Simulation summary

formula	space group	system	observed	method	remark	result
HgMnSSe	P3m1, #156	-	-	MACE-MPA-0 (machine-learned potential)	-	K_0 44 GPa
HfTiO4	C2/m	-	-	PET-MAD-S 1.6 (machine-learned potential)	-	mean atomic volume 12.8 A^3/atom
CoGeN2	Pna21, #33	-	-	r²SCAN	-	calculated smallest valence-to-conduction band separation at the same k-point 1.57 eV
cristobalite-type AsBO4	-	+1% biaxial strain parallel to (001)	-	r²SCAN	-	calculated smallest direct gap 5.829 eV
BiNa2O6Ru	R-3, #148	-	-	r²SCAN	-	mean atomic volume 13.2 A^3/atom
NbSi4W	Cmmm, #65	(100) facet, 4.6 Å thick film	-	PBEsol	-	γ_surf 2.28 J/m^2
C2MoSi	P-4m2, #115	-	-	LDA	-	near-Fermi-level density of states (DOS, window half-width ≈ 0.2 eV) 0.662 states/eV per atom; Fermi velocity averaged over the Fermi surface 3.974 10⁵ m/s; Drude plasma energy ħω_p averaged over directions 5.440 eV; bare in-plane plasma frequency ω_p,ab 5.696 eV; c-axis Drude plasma frequency 4.889 eV; ρ_0λ averaged over transport directions 8.026 10⁻¹⁶ Ω m²
Be3KLi2P3	P63/mmc, #194	-	-	r2SCAN+rVV10	-	density 2.00 g cm⁻³; E_compound − E_competing phases 30 meV per atom; energy of cohesion 3.55 eV atom⁻¹
LiPd7	Fm-3m, #225	-	-	MACE-MPA-0 (machine-learned potential)	-	mean atomic volume 15.2 A^3/atom
Bi-I	-	(10-11) facet, 11.1 Å thick film	-	PBE	doubtful	near-Fermi-level density of states (DOS, window half-width ≈ 0.2 eV) 0.247 states/eV per atom
AsCoS	P213, #198	-	AsCoS (cobaltite, Pca21): band gap 0.6 eV (298 K)	HSE06	-	calculated E_g 1.73 eV
Ca2Ni3O8	C2/m, #12	-	-	r2SCAN+U	-	magnetization M 0.00 μB per atom
AsBiCa2O6	Cmc21, #36	-	-	r²SCAN	-	calculated smallest valence-to-conduction band separation at the same k-point 3.85 eV
Bi8Mg11	P-3m1, #164	-	-	r2SCAN+rVV10	-	magnetization M 0.00 μB per atom
Bi2Ga2InP	I-4m2, #119	-	-	LDA	-	mean atomic volume 28.4 A^3/atom
Cr3Si-type HgTi3	-	-	-	PBE	-	density 8.16 g cm⁻³; E_compound − E_competing phases -56 meV per atom; energy of cohesion 4.12 eV atom⁻¹; total density of states (TDOS) at E_F 0.99 per eV per atom